{"compound": "GeCl2Br2", "space_group": "C2/c", "method": "PBEsol+D3", "cell volume per atom [Å³/atom]": 28.3}
{"compound": "tetragonal In₅P₄Sb", "space_group": "I-4", "method": "PBEsol", "v_t (polycrystal) [km s⁻¹]": 2.415, "Debye temperature from elastic constants [K]": 267.5}
{"compound": "rhombohedral CaIn₂ZrO₆", "space_group": "R3", "method": "r2SCAN", "frequency ω of the strongest infrared-active mode [1/cm]": 409, "maximum IR mode intensity [km/mol]": 2646, "IR intensity summed over all modes [km/mol]": 8476, "highest infrared-active longitudinal optical mode frequency [1/cm]": 650}
{"compound": "orthorhombic MnNiO₂", "space_group": "Cmmm", "method": "PBEsol+DMFT", "calculated VBM–CBM gap [eV]": 3.35}
{"compound": "V (110)/Sc₂O₃ (110)", "method": "r2SCAN+rVV10 with HSE06 band edges", "n-SBH [eV]": 1.40}
{"compound": "CuSiAsSe", "space_group": "R3m", "system": "on the lattice of CuSiAsS", "method": "PBEsol+D3", "electronic DOS in a window of about ±0.2 eV centered on the Fermi energy [states/eV per atom]": 0.126}
{"compound": "hexagonal HfZnAl", "space_group": "P-6m2", "method": "r2SCAN", "cell volume per atom [Å³/atom]": 16.9}
{"compound": "monoclinic Sr₂VN₃", "space_group": "C2/c", "system": "S_N center, at (0.22, 0.34, 0.37), Wyckoff 8f", "method": "r2SCAN with HSE06 band edges", "remark": "further charges may be stable", "zero-phonon line (ZPL) for hole capture at q = 0 [eV]": 2.03, "Franck–Condon relaxation energy on hole trapping by the 0 charge state [eV]": 0.42, "⟨ħω⟩ (h⁺ capture, initial q = 0) [meV]": 83, "lower bound on the Huang–Rhys factor S for hole capture in charge state 0": 5.0, "classical hole capture barrier from the configuration coordinate diagram (initial charge 0) [eV]": 1.56, "PL peak position for radiative hole capture by the 0 charge state [eV]": 1.62}
{"compound": "trigonal Ba₃Si₆O₉N₄", "space_group": "P3", "system": "absolute temperature 600 K", "method": "r2SCAN", "lattice thermal conductivity [W/(m·K)]": 2.1, "isotopically pure κ_ph [W/(m·K)]": 2.1, "κ_lat (grain size 100 nm) [W/(m·K)]": 1.7, "thermal diffusivity due to phonons [mm²/s]": 0.81, "isochoric heat capacity Cv [MJ/(m³ K)]": 2.55, "specific-heat-weighted anharmonic phonon linewidth in percent of frequency": 3.2}
{"compound": "rhombohedral Th₃CmO₈", "space_group": "R-3m", "method": "r2SCAN", "σ_abs/V for a small spherical nanoparticle in water at λ = 400–700 nm [μm²/μm³]": 3.5, "σ_abs/V for a small spherical nanoparticle in water at λ = 700–1350 nm [μm²/μm³]": 2.1}
{"compound": "tetragonal Zr₄Cu₃P₈", "space_group": "P-4m2", "method": "r2SCAN", "Bader partial charge averaged over Zr sites [e]": 1.77, "Bader partial charge averaged over Cu sites [e]": 0.18, "Bader partial charge averaged over P sites [e]": -0.95}
{"compound": "monoclinic K₃InF₇", "space_group": "Cm", "method": "r2SCAN", "electron effective mass for density of states calculations [m₀]": 4.1, "effective density of states in the conduction band at room temperature [per cm³]": 2e+20, "absolute energy difference between the majority- and minority-spin conduction band edges [eV]": 4.67, "effective hole mass for density of states calculations [m₀]": 21, "valence band effective density of states N_v at room temperature [per cm³]": 2.4e+21, "energy separation to the next valence band of the same spin [eV]": 0.04}
{"compound": "monoclinic NiCr(PO₄)₂", "space_group": "P2₁/m", "method": "r2SCAN+U", "formation energy per atom [eV atom⁻¹]": -2.13}
{"compound": "rhombohedral Ba₂Mg₁₆In", "space_group": "R3m", "method": "r2SCAN", "electric field gradient V_zz at In [×10²¹ V/m²]": -5.18, "electric field gradient asymmetry η at the indium nucleus": 0.00, "size of the In NMR quadrupolar coupling C_Q [MHz]": 96.7, "highest zero-field quadrupole resonance frequency of the In nuclei [MHz]": 16.1}
{"compound": "monoclinic mercuric molybdate", "space_group": "C2/c", "system": "(100) in-plane biaxial strain of -2.4%", "method": "HSE06+BSE", "ground-state direct-exciton binding energy [eV]": 0.498, "index of refraction n at a wavelength of 589 nm accounting for electron-hole attraction": 2.416}
{"compound": "NbPt", "space_group": "Pmma", "system": "+3.6% shear strain between [010] and [001]", "method": "LAK", "electronic DOS in a window of about ±0.2 eV centered on the Fermi energy [states/eV per atom]": 0.830, "average Fermi velocity [10⁵ m/s]": 4.154}
{"compound": "anti-Ruddlesden–Popper Ca₄Bi₂O", "method": "r2SCAN + spin-orbit coupling", "remark": "The undoped crystal's own electrons and holes change the coefficient by 10 μV/K or more up to 10¹⁸ per cm³ at 900 K, and the second set's often at heavier doping and lower temperature too. Those values hang on the gap, and on giving electrons and holes the same relaxation time. r2SCAN usually makes a gap too narrow. HSE06 gives these bands a gap of 0.87 eV", "intrinsic σ/τ at room temperature [×10¹⁸ per Ω m s]": 3.1e-06, "intrinsic σ/τ at 600 K [×10¹⁸ per Ω m s]": 0.0053, "intrinsic σ/τ at 900 K [×10¹⁸ per Ω m s]": 0.081}
{"compound": "Mn3CoAsP3", "space_group": "Pm", "method": "r2SCAN", "g(E_F) [per eV per atom]": 0.25}
{"compound": "monoclinic Fe₃OF₇", "space_group": "Cc", "method": "r2SCAN+U shifted to the HSE06 gap", "index of refraction along b at a wavelength of 589 nm": 1.59, "n(589 nm) at 26° from c": 1.66, "refractive index at 589 nm for light polarized at 45° to a": 1.71}
{"compound": "rhombohedral mercury(II) orthoborate", "space_group": "R-3c", "method": "r2SCAN and r2SCAN+rVV10", "highest infrared-active longitudinal optical mode frequency [1/cm]": 1359}
{"compound": "monoclinic CdIn₂GeSb₃As", "space_group": "Cm", "method": "HSE06", "cell volume per atom [Å³/atom]": 31.5}
{"compound": "tetragonal KNa₄CuO₂Te", "space_group": "P4/mmm", "method": "r2SCAN", "hull distance [meV atom⁻¹]": 29, "cohesive energy E_c [eV atom⁻¹]": 3.09, "calculated density [g/cm3]": 2.94, "DFT+SOC formation energy [eV atom⁻¹]": -1.202}
{"compound": "Cs3KAu2Sb2", "space_group": "Pm", "system": "121Sb Mössbauer spectrum", "method": "r2SCAN+rVV10", "⟨δ⟩ relative to InSb [mm/s]": 0.90}
{"compound": "amorphous O-Al-Mg (28.6 at.% Al and 14.3 at.% Mg, balance O)", "system": "Ge_Al center, average over sites", "method": "r2SCAN", "remark": "the same calculation in HSE06 failed its lab check; a learned potential made the glass", "trap level E_t − E_v (+/0) [eV]": 3.09, "trap level E_t − E_v (0/-) [eV]": 2.28, "trap level E_t − E_v (+/-) [eV]": 2.69}